DFT results

HSE06 run on Ti₂ON₂ in No. 1 finished: calculated band-gap energy = 2.04 eV
r2SCAN run on Mg₂ZnS₃ in No. 9, at 600 K finished: κ_lat = 5.9 W m⁻¹ K⁻¹, lattice contribution to thermal conductivity in the isotopically pure limit = 6.0 W m⁻¹ K⁻¹, κph with boundary scattering for 100 nm grains = 3.7 W m⁻¹ K⁻¹, lattice thermal diffusivity = 3.2 mm²/s, heat capacity at constant volume (Cv) = 1.86 MJ/(m³ K), heat-capacity-weighted mean anharmonic linewidth relative to frequency (%) = 2.2
r2SCAN+rVV10 and r2SCAN run on BaSrAgBi in No. 216 finished: longitudinal e_max = 0.05 C/m², longitudinal piezoelectric d constant maximised over direction = 1.6 pC/N, maximum shear piezoelectric charge constant = 2.7 pC/N, hydrostatic piezoelectric strain coefficient (magnitude) = 0.0 pC/N, largest longitudinal piezoelectric voltage constant = 4.1 mV m/N, max. coupling kt² = 0.0 %
r2SCAN+rVV10 run on chalcopyrite Ga₂SbAs finished: average phonon frequency of the Ga atoms = 170 cm⁻¹, average phonon frequency of the Sb atoms = 135 cm⁻¹, average phonon frequency of the As atoms = 182 cm⁻¹